DFT results

r2SCAN gives CsFe2S3 (#63) a cell volume V (24 atoms) of 628.3 Å³.
r2SCAN predicts that Y3RhIr2In2Sn (#38) has a cell volume V of 379.8 Å³ and a number of formula units Z of 2.